formula  symmetry  functional  result
monoclinic Sc4CoRh  C2/c, no. 15  r2SCAN  mean Bader charge (Sc) 1.31 e; mean Bader charge (Co) -2.29 e; mean Bader charge (Rh) -2.96 e
monoclinic RuOF2  P2_1/c, no. 14  r2SCAN  mean Bader charge (Ru) 1.98 e; mean Bader charge (O) -0.75 e; mean Bader charge (F) -0.62 e